Calculated properties

[revPBE0] lanthanum vanadium selenide LaVSe4 [I4_1/a]: volume of the unit cell = 660.3 Å³, number of formula units Z = 4
[DFT (PBEsol)] vanadium niobium germanide V2NbGe2 [P4/mbm]: volume of the conventional unit cell (10 atoms) = 146.0 Å³
[GFN1-xTB (tight binding)] WC-type ZrSe [P-6m2]: unit cell volume = 44.42 Å³, number of atoms in the cell = 2
[r2SCAN-L] Ba2PtNiSe6 [Fm-3m]: unit-cell volume (40 atoms) = 996.0 Å³
[DFT (PBEsol)] Rh-Co-Ga compound Rh3CoGa2 [P-3m1]: unit cell volume (Z = 1) = 78.30 Å³
[HSE06+D3] Zr3S3Se2Te [Cm]: unit-cell volume = 465.8 Å³, number of atoms in the cell = 18, volume per atom = 25.88 Å³
[rVV10] ordered WTe1.75S0.25 [Pm]: cell volume V (12 atoms) = 313.0 Å³, volume per atom = 26.08 Å³
[PBE+U] Na3Ba2VO6 [Fddd]: volume of the conventional unit cell (96 atoms) = 1511 Å³, volume per atom = 15.74 Å³
[PET-MAD-S 1.6+D3(BJ) (machine-learned potential)] NaAlPH [Cmc2_1]: conventional cell volume (16 atoms) = 270.1 Å³, volume per atom = 16.88 Å³
[DFT (PBEsol)] Mg2HgCdSe4 [P3]: cell volume V = 657.3 Å³, number of formula units Z = 3
[hybrid DFT (HSE06)] NaCl-type magnesium telluride: conventional cell volume = 207.9 Å³, number of atoms in the cell = 8
[DFT (r2SCAN)] CdPbSSe [R3m]: unit cell volume (hexagonal axes) = 759.7 Å³, number of formula units Z = 6
[MACE-MPA-0 (machine-learned potential)] Pb2HgO2Cl2 [C2/m]: volume of the unit cell = 320.9 Å³, number of atoms in the cell = 14
[SevenNet-l3i5 (machine-learned potential)] magnesium silver zinc selenide MgAgZn2Se4 [Ama2]: unit cell volume (32 atoms) = 808.3 Å³
[PET-MAD-S 1.6 (machine-learned potential)] W [Im-3m]: cell volume (2 atoms) = 31.87 Å³
[DFT (PBEsol)] Ti-Mn-Au compound TiMnAu4 [C2/m]: volume of the conventional unit cell (12 atoms) = 195.6 Å³, volume per atom = 16.30 Å³